{"formula": "trigonal aluminum tin nitride (AlSnN)", "sg": "#156", "xc": "r²SCAN+rVV10", "conventional cell volume (18 atoms) [Å³]": 284.6}
{"formula": "triclinic Sn₂BeMgP₂As₂", "sg": "#1", "xc": "hybrid DFT (HSE06)", "volume of the unit cell (8 atoms) [Å³]": 187.3}
{"formula": "tetragonal aluminum tin selenide (Al₂SnSe)", "sg": "#122", "xc": "PET-OMat-S (machine-learned potential)", "volume of the conventional unit cell (16 atoms) [Å³]": 443.1}
{"formula": "rhombohedral InZnAsTe", "sg": "#160", "xc": "hybrid DFT (HSE06)", "volume of the conventional unit cell (hexagonal axes, 12 atoms) [Å³]": 345.4, "volume per atom [Å³]": 28.78}
{"formula": "rhombohedral Sr₁₀Sb₂Te₇", "sg": "#166", "xc": "r²SCAN+rVV10", "conventional cell volume (hexagonal axes) [Å³]": 2160, "number of atoms in the cell": 57}
{"formula": "orthorhombic platinum cobalt silicide (PtCoSi₂)", "sg": "#26", "xc": "DFT (PBE)", "cell volume V [Å³]": 107.7, "number of formula units Z": 2}
{"formula": "Mo2Cr", "sg": "I4/mmm", "xc": "PET-OMat-S (machine-learned potential)", "unit cell volume [Å³]": 86.65, "number of atoms in the cell": 6, "volume per atom [Å³]": 14.44}
{"formula": "trigonal barium titanium vanadium sulfide (Ba₂TiVS₆)", "sg": "#164", "xc": "DFT (r2SCAN)", "unit-cell volume (10 atoms) [Å³]": 225.9}